C₁₃H₁₄Br₂Ti [C2/c]
functional: r2SCAN+rVV10
principal component of the electric field gradient at the titanium site: -0.43 ×10²¹ V/m²
(V_xx − V_yy)/V_zz at the Ti site: 0.97
absolute value of the nuclear quadrupole coupling constant of titanium: 2.57 MHz
highest Ti NQR frequency: 0.494 MHz
principal component of the electric field gradient at the bromine site: 22.4 ×10²¹ V/m²
(V_xx − V_yy)/V_zz at the Br site: 0.67

Pd₃TaMg₂ [P4/mmm]
functional: PET-MAD-S 1.6 (machine-learned potential)
polycrystalline shear modulus in the Voigt-Reuss-Hill approximation: 44.71 GPa
Hill-averaged Young's modulus: 118.1 GPa
c11: 159.7 GPa
c12: 75.39 GPa
c13: 96.62 GPa
c33: 134.7 GPa